Simulation summary

Mg4Zn3O7 (I4/mmm, #139), -4.5% (001) biaxial strain / DFT (r2SCAN) / volume 9.0 Å3/atom
K2PbPuTe4 (P2/m, #10) / r2SCAN+rVV10 / ΔE_hull 24 meV atom⁻¹ / cohesive energy of the solid 3.41 eV/atom / density 5.87 g cm⁻³ / formation energy E_f calculated with spin–orbit coupling (SOC) -1.057 eV/atom
Cd3Ga2Ti3O12 (P1, #1) / r2SCANh, of the electrons alone, at long wavelengths / refractive index n 2.264 / birefringence magnitude 0.091
orthorhombic BaNb2O6 (C2221, #20), O vacancy hopping, ion charge: -2, path: the easiest that leads in all three directions / r2SCAN on a learned potential's paths / activation energy for migration in all three dimensions 1.88 eV
thiospinel CoRh2S4 (Fd-3m) / DFT (r2SCAN) / average phonon frequency of the Co atoms 184 cm-1 / average phonon frequency of the Rh atoms 193 cm-1 / average phonon frequency of the S atoms 298 cm-1
Pr4Ni3C5 (C2/m), (100) surface, no spin / DFT (r2SCAN) / electron work function 2.81 eV
NaFePO4 (Pnma) / r2SCAN+U / lattice vibrational free energy at 50 K 81 meV atom⁻¹ / lattice vibrational free energy at 100 K 80 meV atom⁻¹ / lattice vibrational free energy at 200 K 72 meV atom⁻¹ / lattice vibrational free energy at 298 K 57 meV atom⁻¹ / lattice vibrational free energy at 600 K -23 meV atom⁻¹ / lattice vibrational free energy at 1000 K -181 meV atom⁻¹
Y4Se3SCl4 (Fmm2, #42), shear strain of +0.75% between the [100] and [001] directions / r2SCAN+D3(BJ) / calculated Eg (direct) 2.868 eV
LiBaNpN3 (Cmcm, #63) / DFT (r2SCAN) / electron band mass 3.30 m_0
CaLaSbTe (R3m, #160) / PET-OMAD-S (machine-learned potential) / GH 17.84 GPa / E_VRH 46.71 GPa / elastic stiffness c11 65.50 GPa / elastic stiffness c12 26.13 GPa / elastic stiffness c13 34.12 GPa / elastic stiffness c33 48.66 GPa
Sr2NpN3 (Cmc21, #36) / DFT (r2SCAN) / magnetization M 0.00 Bohr magnetons per atom
MgHfO3 (P4mm, #99) / r2SCAN+D3(BJ) (remark: doubtful) / hole effective mass (harmonic mean over directions) 1.718 m_0
Sc4MgPdCu2 (R-3m, #166) / DFT (r2SCAN) / absorption cross section per unit volume of a small sphere in water from 400 to 700 nm 24 μm²/μm³ / absorption cross section per unit volume of a small sphere in water from 700 to 1350 nm 8.4 μm²/μm³
ScTe (P4/nmm, #129) / r2SCAN+rVV10 / ⟨ε2^inter⟩ (800–2500 nm) 13
C15 LaRh2 (Fd-3m) / DFT (r2SCAN) / wavelength of the dip in R(λ) 480 nm / dip reflectivity R_dip 50 %
CaZn2AlSi (Imm2, #44) / PET-OMat-S (machine-learned potential) (remark: without LO-TO splitting) / top zone-centre optical mode 352 cm-1
In2S2Se (I41md, #109) / PET-MAD-S 1.6 (machine-learned potential) / bulk modulus 20 GPa
Ta3Zn2N (P4132), neutral Zn vacancy, Zn-rich / DFT (r2SCAN) / formation energy 2.97 eV
CsKIn2Sb8 (Pmn21) / hybrid DFT (HSE06) / calculated minimum direct band gap 0.75 eV
KCa2AcSe4 (P2/m, #10) / r2SCAN+rVV10 / [101] hole mass 0.49 m_0 / hole effective mass along the b axis 1.4 m_0 / [10−1] hole mass 1.7 m_0
Na4Al2Sc2Te3Se5 (Cm, #8) / DFT-PBEsol / volume 24.0 Å3/atom
C13H11N3O (P-1, #2) / r2SCAN+rVV10 / C44 9.1 GPa / C55 6.9 GPa / C66 8.6 GPa / C14 -2.0 GPa / C15 0.6 GPa / C16 -7.2 GPa
Y2Ni7Al12 (P-6, #174) / DFT (r2SCAN) / formation energy per atom -0.60 eV/atom
RbInSnCl6 (P312) / r2SCAN+rVV10 / band center ε_5s − E_VBM of occupied Sn states -4.23 eV / Sn 5p electron count per atom (filled states) 1.3 / Cl 3p electron count per atom (filled states) 5.5 / band center ε_3p − E_VBM of occupied Cl states -2.41 eV
Na2BiInCl6 (R3, #146) / r2SCAN+rVV10 / electron band mass 2.60 m_0
HfTaNb2Ni4Si8 (I4mm, #107), NM calculation / HSEsol / electronic DOS in a window of about ±0.4 eV centered on the Fermi energy 0.457 states/eV per atom
Au2TlP (I-42d, #122) / hybrid DFT (HSE06) / calculated band gap 0.56 eV
AuGeAs (C2, #5) / hybrid DFT (HSE06) / calculated minimum direct band gap 0.77 eV / calculated band-gap energy (incl. SOC) 0.48 eV
YAg3Sb2 (P4/nmm, #129) / r2SCAN+rVV10 / magnetization M 0.00 Bohr magnetons per atom
rock-salt potassium fluoride (100) on 4H silicon carbide (11-20) / r2SCAN+rVV10 / W_sep 1.05 J m⁻² / shortest distance across the interface 1.74 Å / interface dipole barrier -4.52 eV
PtCu2 (I41/amd, #141) / DFT (r2SCAN) / minimum Pt–Cu interatomic distance 2.58 Å / Cu–Cu nearest-neighbor distance 2.61 Å
DyOF (R-3m) / r2SCANh (remark: 4f levels left out) / calculated band gap 6.41 eV